formula; space group; method; result
WSe2; P-6m2; PET-OMat-S+D3(BJ) (machine-learned potential); "unit cell volume 184.6 Å³; number of atoms in the cell 9"
Ag3AsS3; R3c; r²SCAN; "volume of the unit cell (hexagonal axes) 911.8 Å³; number of atoms in the cell 42; volume per atom 21.71 Å³"
stannite Cu2HgGeS4; I-42m; GGA-PBEsol; unit-cell volume (16 atoms) 311.4 Å³
GeB2O5; Pna21; r²SCAN; "conventional cell volume (32 atoms) 401.0 Å³; volume per atom 12.53 Å³"